Computed values

- Ba3(BO3)P (P63/mmc), V_P, in the growth that favours it most: r2SCAN with HSE06 band edges (remark: further charges may be stable) formation energy with Fermi level in mid gap 0.43 eV
- Pb5Zr4TiO15 (Cm), V_O, site 4b at 0.16 0.24 0.12, in the growth that favours it most: r2SCAN with HSE06 band edges (remark: further charges may be stable) formation energy with Fermi level in mid gap 0.87 eV
- KSrF3 (Pmmn), V_F, site 2b at 0.25 0.75 0.09, in the growth that favours it most: r2SCAN with HSE06 band edges (remark: By its imaginary polar vibration the perfect crystal would distort at 0 K, and these numbers are for the undistorted form) formation energy with Fermi level in mid gap -2.09 eV
- zinc-blende ZnS (F-43m), Al on Zn's site, in the growth that favours it most: r2SCAN with HSE06 band edges (remark: further charges may be stable) formation energy with Fermi level in mid gap -0.31 eV
- Ag2SiSe3 (P21/c), Ag_i, in the growth that favours it most: r2SCAN with HSE06 band edges formation energy with Fermi level in mid gap 0.41 eV
- Na2Ge3P3 (C2/m), O_P, site 4i at 0.25 0 0.8, in the growth that favours it most: r2SCAN with HSE06 band edges formation energy with Fermi level in mid gap 2.49 eV
- CsAsSe2 (Pbca), Sn_As, in the growth that favours it most: r2SCAN+rVV10 with HSE06 band edges (remark: further charges may be stable) formation energy with Fermi level in mid gap 0.74 eV
- CaSe2O5 (Pbca), Li_Ca, in the growth that favours it most: r2SCAN with HSE06 band edges formation energy with Fermi level in mid gap 0.40 eV